Calculated properties

formula & symmetry & method & result \\
\hline
Cu6ZnGa & P-6m2 & DFT-r2SCAN & volume of the conventional unit cell 95.98 Å³; number of formula units Z 1 \\
ThSeF2 & Pmmn & DFT-PBEsol & volume of the conventional unit cell 135.4 Å³; number of atoms in the cell 8; volume per atom 16.92 Å³ \\